Calculations on Os2AlSi (Fm-3m) with PBEsol yield a unit cell volume (16 atoms) of 206.2 Å³ and a volume per atom of 12.89 Å³. Calculations on TlRbSn<sub>2</sub>O<sub>3</sub> (R-3m) with HSE06 yield a unit cell volume (hexagonal axes, 21 atoms) of 483.7 Å³. Calculations on ScRhSb (Pnma) with r²SCAN yield a unit cell volume of 230.5 Å³ and a number of atoms in the cell of 12. Calculations on BeSiO<sub>3</sub> (Aem2) with PBEsol yield a unit cell volume (20 atoms) of 211.4 Å³.